## ZrSiO4 in I41/amd, N on O's site
DFT-r2SCAN results
remark: the host may rearrange around N_O(+4)
metastable E(+4/+3) - E_VBM: 0.41 eV

## monoclinic HfO2 in P21/c, C on O's site next to Sn on Hf's site
DFT-HSE06 results
remark: the host may rearrange around C_O–Sn_Hf(+6); C_O–Sn_Hf(+6) may not be converged
metastable E(+6/+5) - E_VBM: 2.14 eV
metastable E_CBM - E(+6/+5): 3.55 eV

## rutile germanium(IV) oxide, missing oxygen atom
PBE0 results
metastable E(+2/+1) - E_VBM: 3.14 eV
metastable E(+1/0) - E_VBM: 2.90 eV

## sinoite (disilicon dinitride oxide), oxygen divacancy
DFT-HSE06 results
remark: v_O–v_O(+4) may not be converged
metastable E(+4/+3) - E_VBM: 0.77 eV
metastable E_CBM - E(+4/+3): 5.83 eV

## HfSiO4 in I41/amd, Si on Hf's site next to interstitial H
DFT-HSE06 results
metastable E(+1/0) - E_VBM: 4.45 eV
metastable E_CBM - E(+1/0): 2.79 eV
metastable E(0/−1) - E_VBM: 3.48 eV
metastable E_CBM - E(0/−1): 3.76 eV
metastable E(−1/−2) - E_VBM: 7.08 eV
metastable E_CBM - E(−1/−2): 0.16 eV

## α-quartz silicon(IV) oxide, interstitial copper
DFT-HSE06 results
metastable E(+1/0) - E_VBM: 6.47 eV
metastable E_CBM - E(+1/0): 1.32 eV